Formula; Space group; Theory; Result
BiMgAsBr₂; R3m; HSE06+D3; conventional cell volume (hexagonal axes, Z = 6) 833.4 Å³
1T-SiTe2; P-3m1; r2SCAN+D4; "unit cell volume (3 atoms) 84.31 Å³; volume per atom 28.10 Å³"
L10 NiCu; P4/mmm; PBEsol; "unit-cell volume (Z = 1) 21.55 Å³; volume per atom 10.78 Å³"
Sn2SSe; Pmm2; PBE; "unit cell volume (4 atoms) 107.1 Å³; volume per atom 26.78 Å³"
type-II clathrate Na₃Si₁₇; -; OFR2; unit cell volume (160 atoms) 3165 Å³
WMoS₄; Pm; MACE-MPA-0+D3(BJ) (machine-learned potential); "volume of the unit cell 106.0 Å³; number of formula units Z 1"
WC-type RuB; -; r2SCAN; "conventional cell volume 20.16 Å³; number of atoms in the cell 2; volume per atom 10.08 Å³"
WMo₃N₄; P-3m1; PET-OMat-S (machine-learned potential); "unit cell volume 162.4 Å³; number of formula units Z 2"
CoPtCuAl₅; P4mm; PBEsol; conventional cell volume (Z = 1) 109.7 Å³
Mg₂Cu₃Ge; P6₃/mmc; r2SCAN; "cell volume 173.8 Å³; number of formula units Z 2"
CdGeS2; Pm; MACE-MPA-0 (machine-learned potential); "cell volume V 85.64 Å³; number of formula units Z 1; volume per atom 21.41 Å³"
TiNi; Pnma; r2SCAN; unit cell volume (8 atoms) 106.9 Å³
MgHgSi₂As₄; I-4; PBEsol; "unit cell volume 376.1 Å³; number of formula units Z 2; volume per atom 23.51 Å³"
W; Im-3m; PBEsol; "cell volume 31.42 Å³; number of atoms in the cell 2"
AlB2-type CrB₂; -; LDA; "cell volume V 21.45 Å³; number of formula units Z 1; volume per atom 7.150 Å³"
Ag₂CuSn; Pmm2; PBEsol; unit-cell volume (8 atoms) 134.5 Å³
Ni₃Cu; P4/mmm; LDA; "unit cell volume 40.91 Å³; number of formula units Z 1"
NaLiTiO₃; C2; HSE06; "unit cell volume 238.6 Å³; number of atoms in the cell 24; volume per atom 9.940 Å³"
Rb₃MgTiBr₉; P6₃22; r2SCAN; "unit cell volume 908.9 Å³; number of atoms in the cell 28; volume per atom 32.46 Å³"
MgZn₄Se₄Te; R3m; PBEsol; "volume of the unit cell (hexagonal axes) 727.2 Å³; number of formula units Z 3"
defect chalcopyrite CdGa2S4; I-4; r2SCAN; unit cell volume (14 atoms) 319.9 Å³
FeRh₂In; Fm-3m; r2SCAN; "volume of the conventional unit cell 239.0 Å³; number of formula units Z 4; volume per atom 14.94 Å³"
Li₁₀Cu₂BN₅; R-3m; r2SCAN; "volume of the conventional unit cell (hexagonal axes) 538.9 Å³; number of atoms in the cell 54"
Pb₂TlTaO₆; Fm-3m; r2SCAN; "conventional cell volume (40 atoms) 576.6 Å³; volume per atom 14.41 Å³"
AlSb; P63/mmc; PET-MAD-S 1.6 (machine-learned potential); "unit cell volume 93.54 Å³; number of formula units Z 2"
Mg₂Cd₂Te₃Se; C2; PBE+D3; unit cell volume (16 atoms) 520.8 Å³
Bi; P6₃/mmc; PBE; cell volume (2 atoms) 63.26 Å³
Si2CN4; Aea2; non-SCC DFTB (tight binding); unit cell volume (28 atoms) 331.1 Å³
Sn₅Se₇; C2/m; r2SCAN; "unit-cell volume 662.9 Å³; number of formula units Z 2"
Tl₂Ba₂O₃; R-3m; r2SCAN; "unit cell volume (hexagonal axes) 463.9 Å³; number of atoms in the cell 21; volume per atom 22.09 Å³"
BiFeSe; Pbca; r2SCAN; "volume of the conventional unit cell 540.2 Å³; number of formula units Z 8"
Re₄Os₂BeB₂; Pbcn; r2SCAN; "unit cell volume (36 atoms) 417.2 Å³; volume per atom 11.59 Å³"